When Ni2TaSn (P63/mmc) is calculated with r2SCAN, the Ni 3d orbital occupancy per atom is 8.9, the DOS-weighted average of E − EF over occupied Ni 3d states is -2.39 eV, the Ta 5d orbital occupancy per atom is 4.1, the DOS-weighted average of E − EF over occupied Ta 5d states is -2.84 eV, the Sn 5s orbital occupancy per atom is 1.3 and the DOS-weighted average of E − EF over occupied Sn 5s states is -8.91 eV.

We ran r2SCAN+rVV10 on C8H14O10S2 (P21) and found that its C 2p orbital occupancy per atom is 2.7, its VBM-referenced center of mass of the occupied C 2p partial DOS is -5.13 eV, its H 1s orbital occupancy per atom is 0.6, its VBM-referenced center of mass of the occupied H 1s partial DOS is -5.23 eV, its O 2p orbital occupancy per atom is 4.6 and its VBM-referenced center of mass of the occupied O 2p partial DOS is -3.51 eV.